Calculated properties

| Compound | Symmetry | System | Method | Remark | Result | experiment |
|---|---|---|---|---|---|---|
| defect chalcopyrite CdGa2Se4 | I-4 | - | r2SCAN | - | mass density 5.16 g/cm³; energy above the convex hull of competing phases -19 meV atom⁻¹; cohesive energy 3.16 eV atom⁻¹ | density 5.32 g/cm³ (defect chalcopyrite) |
| rhombohedral Cl3InK | R-3 | - | HSE06 | - | computed band-gap energy 3.61 eV | - |
| beta-Sn | I41/amd | - | GFN1-xTB (tight binding) | - | lowest q = 0 optical phonon frequency ν_opt (minus sign if imaginary) -54.48 cm⁻¹ | - |
| orthorhombic HfLaPt2 | Amm2 | - | vdW-DF-C09 | - | formation energy -0.97 eV atom⁻¹ | - |
| tetragonal iron(III) niobate (FeNbO4) | I4_1md | - | r²SCAN+U | - | largest site-resolved magnetic moment 4.00 Bohr magnetons; magnetic polarization J 0.00 T; FM stabilisation energy against the most favourable competing order -79 meV per magnetic atom | - |
| SrMnO2 | C2/m | - | r²SCAN+U | - | largest site-resolved magnetic moment 4.06 Bohr magnetons; magnetic polarization J 0.00 T; FM stabilisation energy against the most favourable competing order -84.2 meV per magnetic atom | - |
| monoclinic As5CuGa2Si2 | C2 | - | HSE06 | - | formation energy -0.24 eV atom⁻¹ | - |
| calcite-type ScBO3 | R-3c | - | r2SCAN | - | proportion of κ_L due to wave-like phonon tunnelling at 300 K (Boltzmann equation, r2SCAN) 2 %; ratio of largest to smallest principal lattice thermal conductivity at 300 K from the phonon Boltzmann equation at the r²SCAN level 1.07; smallest eigenvalue of the κ_L tensor at 300 K (r2SCAN-BTE) 17.16 W/mK; average phonon linewidth-to-frequency ratio at 300 K from the Boltzmann transport equation with r2SCAN 1.1 %; lattice thermal conductivity along the most conductive direction at 300 K (BTE, r2SCAN) 18.33 W/mK; phonon MFP at 50% of cumulative κ_L at 300 K from the Boltzmann transport equation with r2SCAN 33.0 nm | - |
| cubic MgO4Sr3 | Pm-3m | - | LDA | doubtful: the cell and its end members may not have kept one structure | energy relative to the composition-weighted average of SrO and MgO in their Fm-3m forms 224.6 meV atom⁻¹ | - |
| rhombohedral cesium tin fluoride (CsSnF3) | R3m | - | rev-vdW-DF2 | - | mass density 4.60 g/cm³; energy above the convex hull of competing phases 32 meV atom⁻¹ | - |
| β-LiAl | Fd-3m | +3% uniaxial strain along [111] | PBEsol | - | a 6.371 Å; mass density 1.744 g/cm³; ⟨d_NN⟩ 2.737 Å; d_min(Li–first shell) 2.735 Å; longest Li–neighbour distance in the first coordination sphere 2.830 Å; mean transverse strain ε_trans -0.296 % | unstrained LiAl (δ, cubic, Fd-3m): density 1.725 g/cm³; unstrained LiAl (B32 (NaTl type), Fd-3m): a = 6.36 Å |
| tetragonal Br4Cs2S | P4/mmm | - | r²SCAN+rVV10 with independent particles and HSE06's gap, at 589 nm | - | double refraction at 589 nm (if that is longer than the direct-gap wavelength) 0.599; index of refraction at λ = 589 nm (if hν is below the direct bandgap) 2.05 | - |
| cubic LiMgSb | F-43m | - | r²SCAN+rVV10, harmonic | - | RMS displacement of Sb along one axis at 298 K (r2SCAN+rVV10) 0.0965 Å | - |
| monoclinic GeNiS | P2_1/c | - | r2SCAN | - | magnetic moment per atom 0.00 μ_B/atom | - |
| tetragonal B2BaIr2 | I4/mmm | - | r²SCAN+rVV10 | - | magnetic moment per atom 0.00 μ_B/atom | - |
| rhombohedral magnesium cyanamide (MgCN2) | R-3m | - | PET-OMAD-S (machine-learned potential) | without LO-TO splitting | maximum zone-center phonon frequency (no LO-TO splitting) 2124 cm⁻¹ | - |
| trigonal Si6Ti6VW3 | P312 | - | optB88-vdW | - | energy relative to the composition-weighted average of Ti3V2Si3 and Ti3W2Si3 in their P63/mcm forms -7.566 meV atom⁻¹ | - |
| Zr2Cu2Cd | P4/mbm | - | r2SCAN | - | formation energy -0.19 eV atom⁻¹ | - |
| hexagonal lithium beryllium phosphate (LiBePO4) | P6_422 | - | r²SCAN+rVV10 | - | mass density 2.48 g/cm³; cohesive energy 5.62 eV atom⁻¹ | - |
| orthorhombic copper(I) sulfate (Cu2SO4) | Fddd | - | r²SCAN+D4 | - | volume per atom 12.2 Å3/atom | - |
| monoclinic Mn2O5V | C2/c | - | r²SCAN+U | - | mass density 4.06 g/cm³; energy above the convex hull of competing phases 35 meV atom⁻¹ | - |
| trigonal Ca2CrO6Sb | P-31c | double counting: following, kelvin: 600 | PBEsol+DMFT at 600 K | - | proportion of states on the magnetic ions at the poorer edge of the DMFT band gap, defined as 0 if the gap is absent or set by a broad band 83 %; average long-lived magnetic moment of the Cr atoms from DMFT 3.0 Bohr magnetons | - |
| triclinic Ge2SbSe6Tl | P1 | - | r²SCAN+rVV10 | - | volume per atom 28.4 Å3/atom | - |
| monoclinic GeSiSn2 | P2/m | 1:1 superlattice | PBE | - | formation energy 0.18 eV atom⁻¹ | - |